## Pb in Im-3m
DFT (PBE) results
unit cell volume: 63.95 Å³
number of atoms in the cell: 2

## SnSiO4 in P2
DFT (PBEsol) results
cell volume V: 251.3 Å³
number of formula units Z: 3

## CuInSO in C2/m
AM05 results
unit cell volume: 282.9 Å³
number of formula units Z: 4

## Pb2SeTe in R-3m
PET-OMat-S (machine-learned potential) results
unit cell volume (hexagonal axes, 12 atoms): 391.5 Å³

## NiInSn in F-43m
r2SCAN meta-GGA results
cell volume V: 234.2 Å³
number of atoms in the cell: 12

## Ta4CuC (tantalum copper carbide) in C2/m
r2SCAN meta-GGA results
cell volume V (Z = 16): 1441 Å³

## In2O6BrCl in R3m
r2SCAN0+SOC results
unit cell volume (hexagonal axes): 531.5 Å³
number of formula units Z: 3

## CsNO2 in Imm2
DFT (PBEsol) results
volume of the unit cell (Z = 2): 198.2 Å³

## Ga5Al3Sb8 (gallium aluminum antimonide) in R3m
r2SCAN meta-GGA results
unit cell volume (hexagonal axes): 1396 Å³
number of formula units Z: 3

## BeHfF6 in Cmcm
r2SCAN meta-GGA results
unit cell volume: 442.2 Å³
number of atoms in the cell: 32

## intermetallic ReAl in P4/nmm
r2SCAN meta-GGA results
cell volume V (4 atoms): 56.32 Å³

## Ti2Pt2SnSi (titanium platinum tin silicide) in R3m
r2SCAN meta-GGA results
cell volume V (hexagonal axes, 18 atoms): 330.0 Å³

## Ir2RhTe3S6 in C2/m
DFT (PBEsol) results
cell volume V (24 atoms): 501.7 Å³

## CdP4 (cadmium phosphide) in P2_1/c
r2SCAN meta-GGA results
cell volume V: 207.0 Å³
number of formula units Z: 2
volume per atom: 20.70 Å³

## CsLiZnO2 in P3m1
WC results
unit cell volume: 72.56 Å³
number of formula units Z: 1

## CuAu-ordered GaAlN2
MACE-MPA-0 (machine-learned potential) results
unit cell volume: 44.62 Å³
number of formula units Z: 1
volume per atom: 11.15 Å³

## LaB7C in P-3m1
r2SCAN meta-GGA results
volume of the unit cell (18 atoms): 165.4 Å³

## HfTa3Al2C2 (hafnium tantalum aluminum carbide) in P3m1
PET-OMat-S (machine-learned potential) results
unit cell volume: 120.2 Å³
number of atoms in the cell: 8
volume per atom: 15.02 Å³

## intermetallic AuIn2 in P6_3/mmc
HSE06 hybrid DFT results
unit cell volume (Z = 2): 138.7 Å³

## intermetallic V2CrRu in P4/mmm
r2SCAN meta-GGA results
conventional cell volume: 52.44 Å³
number of atoms in the cell: 4
volume per atom: 13.11 Å³

## Sb8Te9 in R-3m
HSE06+D3 results
volume of the conventional unit cell (hexagonal axes, 51 atoms): 1538 Å³
volume per atom: 30.16 Å³

## La2YCuO5 (lanthanum yttrium copper oxide) in P31m
r2SCAN meta-GGA results
conventional cell volume: 932.0 Å³
number of atoms in the cell: 54

## intermetallic PdPtZnIn in F-43m
r2SCAN meta-GGA results
volume of the conventional unit cell (16 atoms): 253.9 Å³

## YAgCuSi2 in I-4m2
DFT (PBEsol) results
conventional cell volume: 166.0 Å³
number of formula units Z: 2

## PdIn6Sn2 in C2
r2SCAN+rVV10 results
unit cell volume (Z = 2): 455.8 Å³
volume per atom: 25.32 Å³

## intermetallic NiZn2Al in P2_1/m
r2SCAN meta-GGA results
conventional cell volume (Z = 8): 435.8 Å³

## Na12Au2CuAgO8 in Amm2
DFT (PBE) results
cell volume V: 878.9 Å³
number of atoms in the cell: 48

## In3GaAlP5 in Imm2
DFT (PBEsol) results
unit cell volume: 464.3 Å³
number of formula units Z: 2
volume per atom: 23.22 Å³

## UZrN2 in R-3m
r2SCAN meta-GGA results
volume of the conventional unit cell (hexagonal axes, 12 atoms): 160.2 Å³
volume per atom: 13.35 Å³

## Cu3AgGe2S6 in P1
PET-OMAD-S (machine-learned potential) results
volume of the unit cell (12 atoms): 224.7 Å³

## ScAlN2 (scandium aluminum nitride) in P-4m2
AM05 results
unit cell volume (4 atoms): 49.24 Å³

## ZrRuTe in F-43m
r2SCAN meta-GGA results
conventional cell volume: 249.0 Å³
number of atoms in the cell: 12